SrTeO₃ [P2₁/m, No. 11] was studied in SevenNet-l3i5 (machine-learned potential), where its volume of the conventional unit cell equals 170.8 Å³, its number of formula units Z equals 2 and its volume per atom equals 17.08 Å³. PbSbO2Cl [Cmcm] was studied in PET-OMat-S (machine-learned potential), where its cell volume V equals 392.2 Å³ and its number of atoms in the cell equals 20. Pt₂SSe [P4̄m2, No. 115] was studied in SG4, where its volume of the unit cell equals 78.60 Å³ and its number of atoms in the cell equals 4. Ti₂Mo₃Al₅ [Cmmm, No. 65] was studied in r²SCAN, where its unit cell volume (Z = 2) equals 306.0 Å³.